With r2SCAN meta-GGA, we obtain for ThTc2Si2 [I4/mmm] a formation enthalpy of -0.7 eV/atom.
Calculations on RbGeCl3 [Pm-3m] with r2SCAN+rVV10 yield a density of 3.14 g cm⁻³, an energy relative to the most stable decomposition products of 46 meV/atom and an E$_{coh}$ of 3.28 eV/atom.
Calculations on CsTi$_{2}$ICl$_{4}$ [Cmmm] with r2SCAN+U+rVV10 yield a density of 3.45 g cm⁻³.
Calculations on WNiB$_{2}$ [P2$_{1}$/m] with r2SCAN meta-GGA yield a net spin moment of 0.0 μ_B/atom.
With r2SCAN+D4, we obtain for AlSb$_{2}$S$_{2}$Br$_{5}$ [P$\bar{1}$] a net spin moment of 0.0 μ_B/atom.
Calculations on magnesium bromide [P$\bar{3}$m1] with HSE06 hybrid DFT yield a calculated bandgap of 5.6 eV. Measurements on it find a band gap of 8.2 eV.
With r2SCAN meta-GGA, we obtain for K2MoCl4 [P4/mmm] a density of 2.56 g cm⁻³, an energy relative to the most stable decomposition products of 41 meV/atom and an E$_{coh}$ of 3.54 eV/atom.
With r2SCAN, of the electrons alone, at long wavelengths, we obtain for HgSiO2 [Fd-3m] a refractive index n of 2.317 and a birefringence of 0.000.